Computed values

1. Mg4N2Se (Cmcm): DFT-r2SCAN density 3.481 g/cm³, mean distance to the nearest neighbour 2.196 Å, lattice constant a 3.336 Å, lattice constant b 10.93 Å, lattice constant c 10.69 Å, mean distance from the Mg site to its first shell of neighbours 2.197 Å
2. a-Co61Ni29Ta10 (at.%): DFT-r2SCAN (remark: a learned potential made the glass; some cells are partly ordered) density 10.2 g/cm³
3. CuLaSb2 (P4/nmm): r²SCAN+rVV10 density 7.49 g/cm³
4. PdRhLaSb2 (P4/nmm): DFT-r2SCAN density 8.82 g/cm³, hydrostatic bulk modulus 112 GPa, longitudinal sound speed 4.20 km/s